Computed values

formula, space group, functional, result
Cl3KMn, P4/mbm, r2SCAN+U shifted to the HSE06 gap, refractive index at long wavelengths 1.72; electronic permittivity 2.97; refractive index at 589 nm 1.75; birefringence at long wavelengths 0.003; birefringence at 589 nm 0.003; Abbe number 39
BiO6Sr2Ta, P4mm, r2SCAN shifted to the HSE06 gap + spin-orbit coupling, refractive index at long wavelengths 2.18; electronic permittivity 4.74; refractive index at 589 nm 2.42; birefringence at long wavelengths 0.245; birefringence at 589 nm 0.640; onset of direct absorption at 1 per μm 2.33 eV
Ag3CoF6, P21/c, r2SCAN+U shifted to the HSE06 gap, refractive index at long wavelengths 1.85; electronic permittivity 3.43; refractive index at 589 nm 2.01; birefringence at long wavelengths 0.092; birefringence at 589 nm 0.138; onset of direct absorption at 1 per μm 2.56 eV
CeS3, P21/m, r2SCAN+rVV10 shifted to the HSE06 gap, refractive index at long wavelengths 2.79; electronic permittivity 7.77; refractive index at 589 nm 3.50; birefringence at long wavelengths 0.256; birefringence at 589 nm 0.626; onset of direct absorption at 1 per μm 1.76 eV
Ba4Ir3NbO12, R-3m, r2SCAN shifted to the HSE06 gap, refractive index at long wavelengths 2.66; electronic permittivity 7.06; refractive index at 589 nm 2.70; birefringence at long wavelengths 0.854; birefringence at 589 nm 1.439; onset of direct absorption at 1 per μm 1.67 eV
α-Ca3N2, -, r2SCAN shifted to the HSE06 gap, refractive index at long wavelengths 2.28; electronic permittivity 5.19; refractive index at 589 nm 2.48; onset of direct absorption at 1 per μm 2.62 eV; computed onset above band gap 0.57 eV; onset of direct absorption at 10 per μm 3.34 eV
CaO6PuTi, P-31c, r2SCAN shifted to the HSE06 gap, refractive index at long wavelengths 2.18; electronic permittivity 4.76; refractive index at 589 nm 2.29; birefringence at long wavelengths 0.333; birefringence at 589 nm 0.417; onset of direct absorption at 1 per μm 2.57 eV
Bi2Mg6NP, Fm-3m, r2SCAN shifted to the HSE06 gap + spin-orbit coupling, refractive index at long wavelengths 3.95; electronic permittivity 15.6; refractive index at 589 nm 4.64; onset of direct absorption at 1 per μm 0.66 eV; computed onset above band gap 0.06 eV; onset of direct absorption at 10 per μm 1.72 eV
BaOSeZn, P63mc, r2SCAN shifted to the HSE06 gap, refractive index at long wavelengths 2.19; electronic permittivity 4.81; refractive index at 589 nm 2.30; birefringence at long wavelengths 0.201; birefringence at 589 nm 0.266; Abbe number 13
C24H20FeN10O2, P-1, r2SCAN+rVV10 shifted to the HSE06 gap, refractive index at long wavelengths 1.89; electronic permittivity 3.56; birefringence at long wavelengths 0.646; birefringence at 589 nm 0.494; onset of direct absorption at 1 per μm 1.91 eV; computed onset above band gap 0.00 eV
C11H8ClN3O, P-1, r2SCAN+rVV10 shifted to the HSE06 gap, refractive index at long wavelengths 1.87; electronic permittivity 3.51; refractive index at 589 nm 1.95; birefringence at long wavelengths 0.596; birefringence at 589 nm 0.715; Abbe number 13
CrCuS3Sr, P21/m, r2SCAN shifted to the HSE06 gap, refractive index at long wavelengths 2.70; electronic permittivity 7.29; refractive index at 589 nm 3.09; birefringence at long wavelengths 0.236; birefringence at 589 nm 0.449; onset of direct absorption at 1 per μm 1.64 eV